Simulation summary

compound, functional, remark, result, expt.
orthorhombic CaBr2 (110) with a cubic GaP (110) overlayer, r2SCAN+rVV10 with HSE06 band edges, -, valence band lineup (film measured from the substrate) 2.24 eV; conduction band lineup (film measured from the substrate) -1.43 eV, -
SiO2 (100) (P4_12_12) with a cubic LiF (100) overlayer, r2SCAN+rVV10 with HSE06 band edges, -, valence band lineup (film measured from the substrate) -1.29 eV; conduction band lineup (film measured from the substrate) 3.00 eV, -
I-42d CuInS2(110) on Pbam Bi2Al4O9(010), r2SCAN+rVV10 with HSE06 band edges, -, valence band lineup (film measured from the substrate) 1.92 eV; conduction band lineup (film measured from the substrate) -0.75 eV, -
P42/nmc ZrO2(101) on P-3m1 Ge2Sb2Te5(0001), r2SCAN+rVV10 with HSE06 band edges, -, valence band lineup (film measured from the substrate) -3.39 eV; conduction band lineup (film measured from the substrate) 1.97 eV, -
cubic La2O3 (110) with a tetragonal LaOF (100) overlayer, r2SCAN+rVV10 with HSE06 band edges, -, valence band lineup (film measured from the substrate) -0.283 eV; conduction band lineup (film measured from the substrate) 1.20 eV, -
"hexagonal Li3P (0001) with a cubic LiI (100) overlayer, coincidence cell 3", r2SCAN+rVV10 with HSE06 band edges, -, valence band lineup (film measured from the substrate) -2.56 eV; conduction band lineup (film measured from the substrate) 1.11 eV, -
cubic Ge (110) with a cubic ZnSe (110) overlayer, r2SCAN+rVV10 with dielectric-dependent hybrid r2SCAN band edges, -, valence band lineup (film measured from the substrate) -1.74 eV, "the interface of Ge with ZnSe: valence band offset = 1.53 eV (Ge's edge is the higher, film, (110) face, Ge grown epitaxially on ZnSe)"
hexagonal MoSe2 (0001) with a cubic PbS (100) overlayer, r2SCAN+rVV10 with HSE06 band edges, -, valence band lineup (film measured from the substrate) 0.898 eV, -
tetragonal AlGaAs2 (112) [zincblende (110)] with a rhombohedral CaCN2 (11-20) overlayer, r2SCAN+rVV10 with HSE06 band edges, -, valence band lineup (film measured from the substrate) -1.74 eV; conduction band lineup (film measured from the substrate) 1.37 eV, -
cubic ZnAl2S4 (110) with a cubic Cu2O (110) overlayer, r2SCAN+rVV10 with HSE06 band edges, -, valence band lineup (film measured from the substrate) 1.27 eV; conduction band lineup (film measured from the substrate) -0.19 eV, -
rhombohedral RbErS2 (10-11) with a tetragonal Cu2HgGeS4 (110) overlayer, r2SCAN+rVV10 with HSE06 band edges, 4f levels left out, valence band lineup (film measured from the substrate) 0.702 eV; conduction band lineup (film measured from the substrate) -1.38 eV, -
cubic PtP2 (100) with a trigonal CaZn2As2 (10-11) overlayer, r2SCAN+rVV10 with HSE06 band edges, -, valence band lineup (film measured from the substrate) 0.61 eV; conduction band lineup (film measured from the substrate) 0.07 eV, -
orthorhombic TlI (010) with a hexagonal MoSe2 (0001) overlayer, r2SCAN+rVV10 with HSE06 band edges, -, valence band lineup (film measured from the substrate) -0.04 eV, -
"tetragonal AlGaAs2 (112) [zincblende (110)] with a tetragonal AlInP2 (112) [zincblende (110)] overlayer, coincidence cell 2", r2SCAN+rVV10 with dielectric-dependent hybrid r2SCAN band edges, not checked against measurements, valence band lineup (film measured from the substrate) -0.42 eV; conduction band lineup (film measured from the substrate) 0.09 eV, -
rhombohedral BaSnF6 (11-20) with an orthorhombic Cu3PSe4 (010) overlayer, r2SCAN+rVV10 with HSE06 band edges, -, valence band lineup (film measured from the substrate) 5.75 eV; conduction band lineup (film measured from the substrate) -0.931 eV, -
cubic BaTe (100) with a cubic AlP (110) overlayer, r2SCAN+rVV10 with HSE06 band edges, -, valence band lineup (film measured from the substrate) -0.404 eV; conduction band lineup (film measured from the substrate) -0.182 eV, -